Calculated properties

formula	symmetry	functional	result
hexagonal Al$_{2}$HSi$_{3}$Th$_{3}$	P$\bar{6}$2m	r²SCAN	unit-cell volume (9 atoms) 189.3 Å³; volume per atom 21.03 Å³
tetragonal Cu$_{3}$O$_{2}$Tl	I4/mmm	r²SCAN+U	volume of the unit cell (48 atoms) 778.1 Å³